Calculated properties

NiP (space group P63/mmc) by G0W0 from r²SCAN → electron inelastic mean free path λ at 5 eV in the G0W0 approximation 2.8 nm